Ga4AsSb3 [P-43m] was studied in PBEsol, where its conventional cell volume equals 216.2 Å³, its number of formula units Z equals 1 and its volume per atom equals 27.02 Å³.
CaThN$_2$ [R$\bar{3}$m, #166] was studied in r²SCANh, where its conventional cell volume (hexagonal axes, Z = 3) equals 201.5 Å³ and its volume per atom equals 16.79 Å³.
LaPbO$_2$Cl [I4mm, #107] was studied in r2SCAN, where its conventional cell volume (Z = 2) equals 209.8 Å³.
Within HSE12, SnSi$_7$Ge$_2$ [Cm, #8] is found to have a conventional cell volume of 435.2 Å³ and a number of formula units Z of 2.
WCd$_7$Zn$_8$Si$_{16}$P$_{32}$ [I$\bar{4}$, #82] was studied in r2SCAN, where its conventional cell volume (128 atoms) equals 2556 Å³.
Within r²SCAN+rVV10, CuIn4AlSe8 [P-42m] is found to have a conventional cell volume (14 atoms) of 375.6 Å³.
LuCuSe$_2$ [R$\bar{3}$m, #166] was studied in optPBE-vdW, where its conventional cell volume (hexagonal axes, 12 atoms) equals 339.3 Å³ and its volume per atom equals 28.27 Å³.
Nb$_4$InGaC$_2$ [P$\bar{6}$m2, #187] was studied in r2SCAN, where its conventional cell volume equals 121.0 Å³ and its number of atoms in the cell equals 8.